* YZr$_2$Au [P4mm]: r2SCAN unit cell volume 94.60 Å³, number of atoms in the cell 4
* C40 NbSi$_2$ [P6$_2$22]: vdW-DF2 unit cell volume 141.1 Å³, number of formula units Z 3
* Cd$_3$HgTe$_4$ [R3m]: r2SCAN0 unit cell volume (hexagonal axes) 833.7 Å³, number of formula units Z 3
* MoP$_4$ [C2/c]: PBEsol unit cell volume (20 atoms) 318.4 Å³
* AsNS$_2$F$_6$ [C2/m]: PET-OMat-S+D3(BJ) (machine-learned potential) unit cell volume (Z = 2) 317.1 Å³
* Ir$_3$Ga$_5$ [P-4n2]: r2SCAN unit cell volume (Z = 4) 482.6 Å³
* HfGaTl$_2$ [Fmmm]: r2SCAN unit cell volume (Z = 4) 345.1 Å³
* YSc2In2N5 [Imm2]: r2SCAN+rVV10+SOC unit cell volume (Z = 2) 249.5 Å³, volume per atom 12.47 Å³
* MnSnNSb [P3m1]: PBEsol unit cell volume (Z = 1) 80.47 Å³
* HfNbN2 [P4/mmm]: PET-OMat-S (machine-learned potential) unit cell volume (4 atoms) 45.37 Å³, volume per atom 11.34 Å³
* TiNiAl4 [P-1]: MEAM (force field) unit cell volume (24 atoms) 367.0 Å³
* scheelite-type NaGdW$_2$O$_8$ [I-4]: r2SCAN+U+rVV10 unit cell volume 304.3 Å³, number of formula units Z 2